Calculated properties

Q: What does r2SCAN+U give for CrIn₃O₆ (R3̄, No. 148)?
A: The Curie temperature is 5.6 K, the T_ord (mean field) is 7.2 K, the Curie–Weiss θ is -4.9 K and the spin-wave bandwidth is 1.6 meV.

Task: estimate the r2SCAN+U+rVV10 result for Ni-lizardite (Ni₃Si₂O₉H₄).
Answer: Curie temperature 11 K, T_ord (mean field) 37 K, Curie–Weiss θ 37 K and spin-wave bandwidth 15 meV

Q: What does r2SCAN give for PtSr₃KO₆ (R3̄c, No. 167)?
A: The Curie temperature is 134 K, the T_ord (mean field) is 183 K, the Curie–Weiss θ is 183 K and the spin-wave bandwidth is 189 meV.

Task: estimate the r2SCAN+U+rVV10 result for RbK2VBr6 (R3).
Answer: Curie temperature 1.3 K, T_ord (mean field) 1.7 K, Curie–Weiss θ 1.7 K, spin-wave bandwidth 0.84 meV, spin wave stiffness parameter D_sw 3.9 meV Å² and exchange stiffness constant 0.01 pJ/m

Task: estimate the r2SCAN result for A-site-ordered perovskite Ru₄Cu₃SrO₁₂.
Answer: Curie temperature 317 K, T_ord (mean field) 491 K, Curie–Weiss θ 173 K and spin-wave bandwidth 409 meV

Q: What does r2SCAN give for V3Mn2Ni (P4/mmm) (remark: may be wrong, to judge by measurements)?
A: The Curie temperature is 2120 K, the T_ord (mean field) is 3090 K, the Curie–Weiss θ is -4830 K and the spin-wave bandwidth is 896 meV.

Task: estimate the r2SCAN result for AlSrF₆ (Fm3̄m, No. 225).
Answer: Curie temperature 58 K, T_ord (mean field) 152 K, Curie–Weiss θ 152 K and spin-wave bandwidth 661 meV

Task: estimate the r2SCAN result for PdAgCl₂F₄ (P1̄, No. 2).
Answer: Curie temperature 32 K, T_ord (mean field) 40 K, Curie–Weiss θ 40 K and spin-wave bandwidth 30 meV

Task: estimate the r2SCAN+U result for Ca(VO)₂(PO₄)₂·4H₂O (P1, No. 1).
Answer: Curie temperature 1.1 K, T_ord (mean field) 3.4 K, Curie–Weiss θ 3.4 K, spin-wave bandwidth 5.9 meV, spin wave stiffness parameter D_sw 1.8 meV Å² and exchange stiffness constant 0.01 pJ/m

Q: What does r2SCAN give for Pt₂Ru₃V₃ (Pmmm, No. 47)?
A: The Curie temperature is 172 K, the T_ord (mean field) is 228 K, the Curie–Weiss θ is 225 K and the spin-wave bandwidth is 301 meV.

Task: estimate the r2SCAN+rVV10 result for Cr₂MgS₄ (P3̄m1, No. 164).
Answer: Curie temperature 296 K, T_ord (mean field) 495 K, Curie–Weiss θ 495 K, spin-wave bandwidth 124 meV, spin wave stiffness parameter D_sw 118 meV Å² and exchange stiffness constant 2.3 pJ/m